Calculated properties

Crystal, Space group, Functional, Formation energy [eV/atom]
NaReO2F4, #113, r2SCAN+rVV10, -2.43
yttrium indium gallium phosphide Y6InGa2P3, #12, PET-OMat-S (machine-learned potential), -1.04
Al3BP3Sb, #38, r2SCAN+D3(BJ), -0.38
intermetallic Hf5Zr, #189, r²SCAN, 0.01
CdInSbTe, #160, SG4, -0.16
MoON, #7, r²SCAN, -1.00
tantalum iron cobalt silicide TaFeCoSi, #216, r²SCAN, -0.37
Al3PSb2, P3m1, AM05, -0.15
intermetallic Ti6NbAl5, #65, r²SCAN, -0.37
sodium tin antimonide NaSnSb2, #122, r²SCAN, -0.06
intermetallic Hf2WAl3, #166, r2SCAN+SOC, -0.40
Al7N3P3As, #44, PET-OMAD-S (machine-learned potential), -0.70